Computed values

According to r2SCAN+rVV10, BeTi$_2$ in #123 has a unit cell volume (Z = 1) of 44.61 Å³.
At the r²SCAN level, NiNd₂O₄ in I4/mmm shows a unit cell volume of 180.4 Å³ and a number of atoms in the cell of 14.
At the PET-OMAD-S (machine-learned potential) level, Ti6ZnGa in Pm-3 shows a volume of the unit cell of 123.9 Å³ and a number of formula units Z of 1.
According to GGA-PBE, KGeClF$_2$ in #11 has a cell volume V (Z = 2) of 243.3 Å³.
According to EAM (force field), Al$_3$Ni$_2$ in #139 (remark: doubtful: it relaxed to a cell whose proportions differ from the given one's by over 8%) has a unit cell volume (10 atoms) of 122.1 Å³.
According to MS-PBEl, TaMoVCrC2 in P4mm has a conventional cell volume of 68.70 Å³ and a number of atoms in the cell of 6.
At the PBEsol+D3(BJ) level, Zn$_2$Mg$_3$Au in #38 shows a volume of the conventional unit cell (12 atoms) of 194.0 Å³ and a volume per atom of 16.17 Å³.
According to rev-vdW-DF2, 2H-SiC in #186 has a cell volume (4 atoms) of 41.81 Å³.
At the r²SCAN level, cubic CsGeBr3 in Pm-3m shows a cell volume (5 atoms) of 169.2 Å³.
According to r²SCAN, MoFe2P12 in Pbcn has a cell volume (60 atoms) of 865.2 Å³.
At the HSE level, GaB$_2$NAs$_2$ in #156 shows a volume of the conventional unit cell of 78.14 Å³, a number of atoms in the cell of 6 and a volume per atom of 13.02 Å³.
According to r²SCAN, Ga$_4$Sr$_3$O$_9$ in #2 has a unit-cell volume (Z = 2) of 484.5 Å³.
According to GGA-PBEsol, AgNiY$_2$ in #38 has a unit cell volume of 172.5 Å³ and a number of atoms in the cell of 8.
At the MACE-MPA-0 (machine-learned potential) level, TiBaO$_2$S in #123 shows a unit cell volume (5 atoms) of 82.04 Å³.
According to r2SCAN+U, HoCuO3 in Pbcm has a cell volume V of 237.4 Å³, a number of formula units Z of 4 and a volume per atom of 11.87 Å³.
At the HSE level, Rh$_5$Ru in #10 shows a conventional cell volume of 80.57 Å³ and a number of formula units Z of 1.
At the r²SCAN level, Ru$_3$Ge in #194 shows a unit cell volume of 109.9 Å³, a number of atoms in the cell of 8 and a volume per atom of 13.74 Å³.
At the GGA-PBE level, CrCoB2 in Pnma shows a unit cell volume of 135.7 Å³, a number of atoms in the cell of 16 and a volume per atom of 8.480 Å³.
At the r2SCAN+rVV10 level, Sc$_2$CuTe$_2$F$_4$ in #12 shows a conventional cell volume of 2890 Å³ and a number of atoms in the cell of 144.
At the r2SCAN+U level, MnZn$_2$SiO$_6$ in #4 shows a unit cell volume of 439.2 Å³, a number of atoms in the cell of 40 and a volume per atom of 10.98 Å³.
According to SevenNet-l3i5 (machine-learned potential), Cs$_3$SF in #221 has a unit cell volume (5 atoms) of 185.2 Å³.
At the r²SCAN level, hcp In shows a conventional cell volume (2 atoms) of 53.07 Å³.
According to WC, Au$_3$AgPd$_6$Sb$_2$ in #8 has a conventional cell volume of 399.8 Å³ and a number of formula units Z of 2.
According to PET-OMAD-S (machine-learned potential), InGa$_2$NSb$_2$ in #8 has a cell volume of 277.4 Å³ and a number of atoms in the cell of 12.
At the r²SCAN level, Mg$_4$STe$_3$ in #25 shows a volume of the unit cell of 244.9 Å³ and a number of atoms in the cell of 8.
At the r2SCAN+rVV10 level, RbCdI3·H2O in Cc shows a unit cell volume (Z = 4) of 940.5 Å³.
At the r²SCAN level, arsenopyrite-type FeAsTe shows a cell volume of 214.8 Å³, a number of formula units Z of 4 and a volume per atom of 17.90 Å³.
At the r²SCAN level, thorite (ThSiO$_4$) shows a volume of the conventional unit cell (Z = 4) of 323.5 Å³ and a volume per atom of 13.48 Å³.
At the GGA-PBEsol level, sphalerite-type CdTe shows a volume of the unit cell (Z = 4) of 274.8 Å³.
According to r2SCAN+rVV10, Na$_2$Cs$_2$B$_{10}$O$_{17}$ in #15 has a unit cell volume (Z = 4) of 1481 Å³.
At the r²SCAN level, InCu$_2$BS$_4$ in #82 shows a cell volume of 279.3 Å³, a number of atoms in the cell of 16 and a volume per atom of 17.46 Å³.
At the WC level, Sn$_2$GaCuBa in #107 shows a cell volume V (Z = 2) of 242.8 Å³.